Calculated properties

Formula	Symmetry	Method	Hole mass mh at 2 degrees from [10−1] [m_0]	Effective mass of holes at 25° to the ab-plane normal [m_0]	Hole eff. mass (b direction) [m_0]
Ga2 Li1 O6 Sb1	C2/c	r²SCAN	1.1	27	34